Calculated properties

compound & space group & functional & result \\
\hline
K3B3O4(OH)4·2H2O & Cmc21 & DFT (r2SCAN) & electron m* (∥ c) 0.52 m₀; electron effective mass along [010] 0.66 m₀; m$_e$*[100] 0.72 m₀ \\
hexagonal Cs$_2$HgF$_6$ & P6$_3$mc & DFT (r2SCAN) & in-plane (ab) electron effective mass 13 m₀ \\
C12H20 & P-1 & r²SCAN+rVV10 & effective electron mass at 17° to the ab-plane normal 0.51 m₀; electron effective mass m$_e$* (15° off the b-axis) 0.98 m₀; conduction-band effective mass at 16° from the a axis 1.9 m₀ \\
rhombohedral P$_2$TeSe$_6$ & R3 & r²SCAN+rVV10 & in-plane (ab) electron effective mass 1.7 m₀; electron m* (∥ c) 2.1 m₀ \\
trigonal Na$_3$InCl$_6$ & P$\bar{3}$1c & r²SCAN+rVV10 & in-plane (ab) electron effective mass 0.90 m₀; electron m* (∥ c) 0.70 m₀ \\
BaPb2(CO3)2F2 & R-3m & r²SCAN+rVV10 & in-plane (ab) electron effective mass 1.0 m₀; electron m* (∥ c) 2.8 m₀ \\
triclinic FrBrCl$_3$ & P1 & r²SCAN+rVV10 & effective mass of electrons in the [1$\bar{1}$0] direction 0.21 m₀ \\
monoclinic CsAuI$_2$ & C2/m & r²SCAN+rVV10 & effective mass of electrons at an angle of 19° to [101] 0.29 m₀; electron effective mass along [010] 1.3 m₀; effective mass of electrons at an angle of 12° to [10$\bar{1}$] 1.7 m₀ \\